Simulation summary

KF(100) on top of AlGaN₂(100) [wurtzite (11-20)] was studied in r²SCAN+rVV10, where its work of separation (WoS) equals 1.18 J/m2, its shortest distance across the interface equals 1.99 angstrom and its dipole-induced potential shift at the interface equals -5.32 eV. Within DD-RSH-CAM, a substitutional Li impurity at the Mg site in SnMgN₂ in I-42d, No. 122 is found to have an ε(0/−1) − Ev of 1.29 eV and an Ec − ε(0/−1) of 1.29 eV. Na3MnH6 in R-3 was studied in PBEsol (remark: doubtful: the cell is unstable against strain in DFT), where its elastic stiffness coefficient c11 equals -27.88 GPa, its elastic stiffness coefficient c12 equals 111.2 GPa, its elastic stiffness coefficient c13 equals 21.23 GPa, its elastic stiffness coefficient c33 equals 64.91 GPa and its elastic stiffness coefficient c44 equals -307.6 GPa. Within r2SCAN, CoW₄Ta₅ in P4/mmm, No. 123 is found to have a ρ of 17.32 g cm⁻³, a nearest-neighbor distance averaged over all atoms of 2.757 angstrom, a lattice parameter a of 3.204 angstrom, a lattice constant c of 15.87 angstrom and a mean distance d_avg of the 8 nearest atoms from the Co site of 2.706 angstrom. HfZr3Se8 in R-3m was studied in r²SCAN+rVV10, where its absolute value of the nuclear quadrupole coupling constant of zirconium equals 8.63 MHz and its highest NQR transition frequency for Zr equals 2.58 MHz. SnGe2Br6 in C2/m was studied in rev-vdW-DF2, where its electron band mass equals 0.38 m_e. Within r2SCAN, Be₂Ni₄Si in I4/mmm, No. 139 is found to have a formation energy per atom of -0.36 eV per atom. Electron transport in Ti₄Sr₃BaO₁₂ in I4mm, No. 107 was studied in HSE06 + SOC, where its maximum S²σ/τ at 300 K for abs(S) ≥ 100 μV/K equals 8.1 ×10¹⁰ W/(m K² s). ZnPd₆Ni in P4/mmm, No. 123 was studied in r2SCAN, where its electric field gradient Vzz at Ni equals 7.57 ×10²¹ V/m², its ηQ(Ni) equals 0.00, its absolute value of the nuclear quadrupole coupling constant of nickel equals 29.6 MHz, its highest NQR transition frequency for Ni equals 14.8 MHz and its electric field gradient Vzz at Zn equals 0.02 ×10²¹ V/m². Within r2SCAN, ZrSiAs in P4/nmm, No. 129 is found to have an electric field gradient Vzz at As of 7.55 ×10²¹ V/m², a ηQ(As) of 0.00, an absolute value of the nuclear quadrupole coupling constant of arsenic of 56.8 MHz and a highest NQR transition frequency for As of 28.4 MHz. CuNa₂P₂O₇ in C2/c, No. 15 was studied in r2SCAN, where its pressure coefficient of the highest-frequency mode equals 7.6 cm-1/GPa, its Grüneisen constant of the highest-frequency vibration equals 0.29, its minimum mode Grüneisen parameter γ_min (ω ≥ 50 cm-1) equals -1.1 and its B0 equals 47 GPa. Within SevenNet-l3i5 (machine-learned potential), AlCo₃ in Fm-3m, No. 225 is found to have a min. optical phonon freq. at Γ (imag. as negative) of 183.7 cm^-1. Within r2SCAN, TaNiPt in Ama2 is found to have a real part of the dielectric function at 633 nm of 21 and an Im(ε) at 633 nm of 20. In₈Ni₄Y in I4/mmm, No. 139 was studied in r2SCAN (remark: metallic, and in good metals electrons carry most of the heat), where its B/G equals 2.25, its longitudinal acoustic velocity equals 4.28 km/s, its transverse sound velocity equals 2.26 km/s, its Debye velocity equals 2.53 km/s, its Debye temperature θD equals 284 K and its glass limit of κ_lat equals 0.70 W/mK. Cs7Au5O2 in Immm was studied in HSE06 + SOC, where its intrinsic charge-carrier density (ni, 900 K) equals 4.3e+15 cm⁻³. Within r²SCAN + SOC, Ga₂Ir₂FeTi₂Mg in P-4m2, No. 115 is found to have a MAE per unit volume of 0.59 MJ/m³ and an anisotropy energy E_ani of 0.42 meV per magnetic atom.